1. RhY2B6 in Pbam, #55: r²SCAN mean Y Bader volume 12.6 Å^3, mean Rh Bader volume 15.2 Å^3, mean B Bader volume 9.4 Å^3
2. HgAgI2 in P-1, #2: r2SCAN+rVV10 mean Ag Bader volume 21.8 Å^3, mean Hg Bader volume 28.5 Å^3, mean I Bader volume 42.4 Å^3
3. ScB12H12 in C2/c, #15: r²SCAN mean Sc Bader volume 13.6 Å^3, mean B Bader volume 6.6 Å^3, mean H Bader volume 10.5 Å^3
4. ZrSc5C4 in C2/m, #12: r²SCAN mean Sc Bader volume 14.6 Å^3, mean Zr Bader volume 11.8 Å^3, mean C Bader volume 18.1 Å^3
5. GaAg2Ba in P63/mmc, #194: r²SCAN mean Ba Bader volume 31.0 Å^3, mean Ag Bader volume 25.4 Å^3, mean Ga Bader volume 24.4 Å^3
6. Ni8SiB2 in C2/m, #12: r²SCAN mean Ni Bader volume 10.2 Å^3, mean Si Bader volume 10.9 Å^3, mean B Bader volume 7.1 Å^3
7. NpIn2HgCl6 in R3, #146: r2SCAN+U mean Hg Bader volume 49.2 Å^3, mean In Bader volume 31.8 Å^3, mean Np Bader volume 18.3 Å^3, mean Cl Bader volume 34.4 Å^3
8. Fe6O7F5 in P1, #1: r2SCAN+U mean Fe Bader volume 7.6 Å^3, mean O Bader volume 12.7 Å^3, mean F Bader volume 11.9 Å^3
9. VTlLi2Se4 in I-42m, #121: r2SCAN+rVV10 mean Li Bader volume 4.2 Å^3, mean Tl Bader volume 29.6 Å^3, mean V Bader volume 10.7 Å^3, mean Se Bader volume 37.6 Å^3
10. Ba3SnI8 in C222: r2SCAN+rVV10 mean Ba Bader volume 29.5 Å^3, mean Sn Bader volume 25.6 Å^3, mean I Bader volume 59.0 Å^3
11. ZrHfCa2O6 in P21/c, #14: r²SCAN mean Ca Bader volume 11.8 Å^3, mean Hf Bader volume 9.8 Å^3, mean Zr Bader volume 9.9 Å^3, mean O Bader volume 14.1 Å^3
12. Pa2CdO6 in Immm, #71: r²SCAN mean Cd Bader volume 13.6 Å^3, mean Pa Bader volume 15.0 Å^3, mean O Bader volume 12.2 Å^3
13. Mo3Ti3B4 in Amm2, #38: r²SCAN mean Ti Bader volume 9.3 Å^3, mean Mo Bader volume 14.6 Å^3, mean B Bader volume 10.3 Å^3
14. ScNdSi in I4/mmm, #139: r²SCAN mean Nd Bader volume 23.9 Å^3, mean Sc Bader volume 15.0 Å^3, mean Si Bader volume 33.9 Å^3
15. Zr2Nb3Ga4 in P21/c: r²SCAN mean Zr Bader volume 15.8 Å^3, mean Nb Bader volume 17.0 Å^3, mean Ga Bader volume 19.6 Å^3
16. Re3Gd2B6 in C2/c, #15: r²SCAN mean Gd Bader volume 15.3 Å^3, mean Re Bader volume 16.0 Å^3, mean B Bader volume 9.0 Å^3